{"formula": "Al2CuRh", "sg": "Fm-3m", "xc": "DFT-PBEsol", "remark": "without LO-TO splitting", "highest zone-center phonon [cm-1]": 312}